{"formula": "monoclinic Cd3SSe2", "sg": "Cc", "case": "H in an interstitial position (H(i))", "xc": "a hydrogen-like model (on r2SCAN+rVV10's band mass)", "remark": "a hydrogen-like estimate", "distance of the deepest charge transition level from the closer band edge, calculated with HSE06 [eV]": 0.02}